r2SCAN+rVV10 run on triclinic AuVSe3 (space group P-1) finished: unit-cell volume (20 atoms) = 498.0 Å³, volume per atom = 24.90 Å³
r²SCAN run on orthorhombic Sr2BeTiO5 (space group Imma) finished: unit-cell volume (Z = 4) = 425.9 Å³
r²SCAN run on monoclinic RbSbO2 (space group C2/c) finished: unit-cell volume (Z = 4) = 336.7 Å³
r2SCAN+D3(BJ) run on rhombohedral HfSHBr (space group R3m) finished: unit-cell volume (hexagonal axes) = 210.4 Å³, number of atoms in the cell = 12
GGA-PBE run on CaSrTi2O6 (space group Pmm2) finished: unit-cell volume (10 atoms) = 122.7 Å³
r2SCAN+D3(BJ) run on monoclinic Ga4TeSeS2 (space group Pm) finished: unit-cell volume = 198.5 Å³, number of formula units Z = 1
r²SCAN run on monoclinic KBi(NO3)Cl3 (space group P2_1/c) finished: unit-cell volume (36 atoms) = 744.1 Å³
PET-MAD-S 1.6 (machine-learned potential) run on hexagonal RbF (space group P6_3/mmc) finished: unit-cell volume = 108.4 Å³, number of atoms in the cell = 4
r²SCAN run on SiSn (space group Pm-3m) finished: unit-cell volume = 42.17 Å³, number of formula units Z = 1
GGA-PBE run on hexagonal LuPtSi (space group P-62m) finished: unit-cell volume = 158.5 Å³, number of atoms in the cell = 9
LAK run on tetragonal Ca3Sc2O7 (space group I4/mmm) finished: unit-cell volume (Z = 2) = 335.0 Å³
r²SCAN run on cubic Fe2AlTe4 (space group Fd-3m) finished: unit-cell volume (Z = 8) = 1492 Å³
DFT-LDA run on spinel Er2CdS4 finished: unit-cell volume = 1308 Å³, number of formula units Z = 8
r2SCAN+U run on orthorhombic Tl2CuNiCl6 (space group Cmcm) finished: unit-cell volume (Z = 4) = 924.4 Å³
r²SCAN run on monoclinic EuPO4 (space group P2_1/c) finished: unit-cell volume (Z = 4) = 285.4 Å³
PET-OMat-S (machine-learned potential) run on tetragonal Ti2NbMoAl12 (space group P4/mmm) finished: unit-cell volume (Z = 1) = 250.5 Å³
r²SCAN run on hexagonal Tl (space group P6_3/mmc) finished: unit-cell volume = 59.65 Å³, number of atoms in the cell = 2
HSE run on monoclinic Ti6NbMoGe4 (space group C2/m) finished: unit-cell volume = 374.6 Å³, number of atoms in the cell = 24, volume per atom = 15.61 Å³
GGA-PBEsol run on fcc Cr finished: unit-cell volume (4 atoms) = 45.89 Å³
AM05 run on LaAuO2 (space group Pnnm) finished: unit-cell volume = 133.5 Å³, number of atoms in the cell = 8
r2SCAN+U run on FrFe(SeO4)2 (space group R-3) finished: unit-cell volume (hexagonal axes) = 616.7 Å³, number of formula units Z = 3
r2SCAN+U run on Cs3FeO(PO4) (space group Ama2) finished: unit-cell volume (Z = 4) = 871.6 Å³
r²SCAN run on cubic LaSnAlTiO6 (space group F-43m) finished: unit-cell volume = 456.2 Å³, number of formula units Z = 4
r2SCAN+SOC run on CaZrTiPt2 (space group I-4m2) finished: unit-cell volume = 215.7 Å³, number of formula units Z = 2